Compound & Symmetry & Case & Method & Remark & Result \\
\hline
I-42d CuInTe2(110) on F-43m InAs(110) & - & - & HSE06 hybrid DFT & this method missed its lab check & conduction band offset (CuInTe$_2$ relative to InAs) 0.82 eV \\
Na7Y2(P3O10)(P2O7)2 & P2/c & - & r2SCAN meta-GGA & - & mean Na Bader volume 9.2 Å^3; mean Y Bader volume 12.2 Å^3; mean P Bader volume 2.8 Å^3; mean O Bader volume 17.1 Å^3 \\
LaO$_8$Ta$_2$Y & No. 13 & 2 + 2 superlattice & DFT (PBEsol) & - & enthalpy of formation -3.3 eV/atom \\
CuF$_8$Li$_6$ & No. 139 & - & r2SCAN+U & - & magnetization M 0.0 μB/atom \\
MgBeH4 & I41/amd & (110) surface & r2SCAN+rVV10 & - & surface formation energy 0.5 J/m² \\
orthorhombic LaInO3 & Pnma & Lu substituting for La, 1 in 8 & r2SCAN meta-GGA & - & ΔE$_{sub}$ 0.4 eV \\
Rb2PuI4Br2 & C2/m & - & r2SCAN+rVV10 & - & magnitude of the spin contribution to the plutonium magnetic moment in the presence of SOC 3.93 μ_B \\
Al$_3$PtY$_3$ & No. 12 & - & r2SCAN meta-GGA & - & unscreened plasma energy of the conduction electrons 2.61 eV; minimum unscreened plasma energy over polarizations 1.74 eV; energy of the lowest-lying plasmon 13.55 eV; −ε$_1$/ε$_2$ at 633 nm 0.10; solar absorptance of an opaque sample 45 %; T$_{vis}$ of a 10 nm film 34 % \\
MgIrRuCoC & Pmmm & - & DFT (PBEsol) & - & atomic volume 12 Å^3/atom \\
GePd$_5$ & No. 12 & - & r2SCAN meta-GGA & - & CIE 1976 lightness 83; redness (a*) 0.00; b* (CIELAB color) 6; CIELAB chroma 6 \\
Cs$_2$DyLuS$_4$ & No. 164 & - & HSE06 hybrid DFT & 4f levels left out & computed electronic band gap 3.0 eV \\
YZr2Si2 & P4/mbm & - & r2SCAN meta-GGA & - & free-carrier plasma frequency 2.97 eV; Fermi-surface rms average of v$_F$ 2.81 ×10⁵ m/s; ρ·λ 16.6 ×10⁻¹⁶ Ω m²; lowest plasma frequency ω$_p$ 2.88 eV; max. plasma freq. 3.14 eV; ρ$_{0λ}$ along the best axis 15.4 ×10⁻¹⁶ Ω m² \\
NbGe & P213 & - & r2SCAN meta-GGA & - & magnetization M 0.0 μB/atom \\
SbSe & Imm2 & - & r2SCAN + spin-orbit coupling & The undoped crystal's own electrons and holes change the coefficient by 10 μV/K or more up to 10²⁰ per cm³ at 300 K, up to 10²⁰ at 600 K and up to 10²⁰ at 900 K, and the second set's often at heavier doping and lower temperature too. Those values, of which some even have their sign reversed, hang on the overlap, and on giving electrons and holes the same relaxation time. r2SCAN can close a real gap. HSE06 gives these bands a gap of 0.02 eV & Seebeck coefficient S (undoped, DOS scattering, 300 K) -34 μV K⁻¹; Seebeck coefficient S (undoped, DOS scattering, 600 K) -23 μV K⁻¹; Seebeck coefficient S (undoped, DOS scattering, 900 K) -29 μV K⁻¹ \\
AlCa$_2$Si$_2$ & No. 71 & - & r2SCAN meta-GGA & - & atomic volume 22 Å^3/atom \\
AgCu$_2$PTe$_4$ & No. 121 & - & r2SCAN+rVV10 & - & magnetization M 0.0 μB/atom \\
LiO$_{12}$Pu$_3$Tl$_2$ & No. 12 & - & r2SCAN+U & - & Tl 6s orbital occupancy per atom 1.8; occupied Tl 6s band center relative to the valence band maximum -3.09 eV; Tl 6p orbital occupancy per atom 0.3; occupied Tl 6p band center relative to the valence band maximum -2.67 eV; Pu 6d orbital occupancy per atom 1.6; occupied Pu 6d band center relative to the valence band maximum -3.74 eV \\
AlIrLi$_2$O$_4$ & No. 10 & - & r2SCAN meta-GGA & - & electron effective mass 1.00 m₀ \\
CoNi2Zn & R-3m & - & r2SCAN meta-GGA & doubtful; without LO-TO splitting & ω$_{max}$(Γ) 283 1/cm \\
Y3Co2Ga4 & C2/m & - & r2SCAN meta-GGA & - & shear modulus of elasticity 51.5 GPa; modulus of elasticity 128 GPa; Poisson's coefficient ν 0.24; mass density 6.28 g/cm³; incompressibility K 82.4 GPa; A^U 0.50 \\
Al$_2$Se$_2$Te$_2$Zn & No. 5 & at 600 K & r2SCAN+rVV10 & - & frequency at 50% cumulative lattice thermal conductivity for 100 nm grains 45 1/cm; frequency at 90% cumulative lattice thermal conductivity for 100 nm grains 90 1/cm \\
BaCuMnSe$_3$(110) & No. 63 & 7.6 Å film & r2SCAN meta-GGA & - & work function Φ 4.3 eV \\
CoGaO$_6$Te & No. 102 & - & r2SCAN+U & - & cobalt electric field gradient (V$_{zz}$) -1.47 ×10²¹ V/m²; Co quadrupolar asymmetry parameter η$_Q$ 0.24; absolute value of the nuclear quadrupole coupling constant of cobalt 14.9 MHz; highest Co NQR frequency 3.18 MHz; gallium electric field gradient (V$_{zz}$) -2.21 ×10²¹ V/m²; Ga quadrupolar asymmetry parameter η$_Q$ 0.50 \\
Ba$_2$InPt$_2$ & No. 15 & - & r2SCAN meta-GGA & - & compression modulus 58 GPa \\
Ag2Ga2Se3S & C2 & holes & HSE06 + spin-orbit coupling & - & maximum power factor divided by relaxation time at 300 K 11 ×10¹⁰ W/(m K² s); maximum power factor divided by relaxation time at 600 K 29 ×10¹⁰ W/(m K² s); maximum power factor divided by relaxation time at 900 K 41 ×10¹⁰ W/(m K² s) \\
BaCuSrZn & No. 160 & - & r2SCAN+rVV10 & - & enthalpy of formation -0.1 eV/atom \\
BaCsPS$_4$ & No. 62 & - & r2SCAN+rVV10 & - & root mean square displacement (RMSD) of P along the crystallographic a axis at 298 K 0.118 Å; root-mean-square displacement of phosphorus atoms along b at 298 K 0.105 Å; 298 K rms displacement ⟨u_c²⟩^(1/2) of phosphorus atoms 0.111 Å; root mean square displacement (RMSD) of S along the crystallographic a axis at 298 K 0.140 Å; root-mean-square displacement of sulfur atoms along b at 298 K 0.131 Å; 298 K rms displacement ⟨u_c²⟩^(1/2) of sulfur atoms 0.129 Å \\
Al$_4$CaO$_{11}$Si$_2$ & No. 9 & - & r2SCAN meta-GGA & - & m$_e$* (2° from a*) 0.41 m₀; effective mass of electrons along the crystallographic b axis 0.42 m₀; electron m* at 2° relative to the c axis 0.52 m₀ \\
C26H12Br4GaS14 & P21/m & +1.6% biaxial strain in the (001) plane & DFT-LDA & - & near-Fermi-level density of states (DOS, window half-width ≈ 0.4 eV) 0.061 states/eV per atom \\
Cd2GeTe4 & I-4 & - & r2SCAN meta-GGA & - & lowest ω$_{opt}$(Γ) (< 0 if imaginary) 43.82 1/cm \\
CeWO4Br & Pc & - & r2SCAN+U & - & magnetization M 0.1 μB/atom \\
AsInTeZn & No. 160 & N-on-Te substitution & r2SCAN+rVV10 with HSE06 band edges & - & charge-state transition level (0/-) referenced to the VBM 0.04 eV; charge-state transition level (0/-) under the CBM 0.98 eV \\